r2SCAN+SOC predicts that triclinic C9H9NO2 in P-1 has a valence-band spin splitting of 0.00 meV, a valence-band spin-splitting constant of 0.00 eV Å, a CB spin splitting of 0.00 meV and a conduction band spin splitting parameter αc of 0.00 eV Å.
r2SCAN+SOC predicts that triclinic C7H6O4 in P-1 has a valence-band spin splitting of 0.00 meV, a valence-band spin-splitting constant of 0.00 eV Å, a CB spin splitting of 0.00 meV and a conduction band spin splitting parameter αc of 0.00 eV Å.